First-principles data

According to r²SCAN, tetragonal Sc₃Pd₂Al (space group P4/mmm, No. 123) has a formation enthalpy of -0.76 eV per atom.

According to SCAN, SiS2-type beryllium dichloride has a formation enthalpy of -1.67 eV per atom. Experimentally, it has a formation enthalpy of -494 kJ/mol, or -1.71 eV/atom (SiS2 type).

According to r2SCAN+rVV10, triclinic C₁₂H₉Cl₃INO (space group P1̄, No. 2) has a formation enthalpy of -0.12 eV per atom.

At the r²SCAN level, La3MnSi2 (space group Pnma) shows a formation enthalpy of -0.60 eV per atom.

At the r2SCAN+rVV10 level, orthorhombic Ba₆PdTi₂O₁₁ (space group Immm, No. 71) shows a formation enthalpy of -3.03 eV per atom.

According to LDA, 3R-AgScO₂ (remark: doubtful: it includes the strain energy of another functional's geometry) has a formation enthalpy of -2.54 eV per atom.

According to r²SCAN, FrAsBrF3 (space group C2/m) has a formation enthalpy of -2.21 eV per atom.

At the HSE06 level, W2Ru2CuAl3 (space group P4mm) shows a formation enthalpy of -0.01 eV per atom.

At the r²SCAN level, trigonal Na₂AlSi₃ON₅ (space group P3₁, No. 144) shows a formation enthalpy of -1.49 eV per atom.

According to r2SCAN+rVV10, monoclinic Sr₃InP (space group C2/m, No. 12) has a formation enthalpy of -0.81 eV per atom.

According to r²SCAN, half-Heusler HfPdSn (space group F-43m) has a formation enthalpy of -0.77 eV per atom.

At the r²SCAN level, rhombohedral Y₈CN₃ (space group R3̄m, No. 166) shows a formation enthalpy of -1.03 eV per atom.